Simulation summary

[DFT-PBEsol] MgBeZn2S4 (space group R3m): lowest optical phonon at the zone centre (negative if imaginary) = 56.24 cm⁻¹, mean electronic relative permittivity = 5.399, long-wavelength refractive index (mean over directions) = 2.324, birefringence (extraordinary less ordinary index) = -0.009
[DFT-PBEsol] TaCr2Mn (space group F-43m): lowest optical phonon at the zone centre (negative if imaginary) = 225.4 cm⁻¹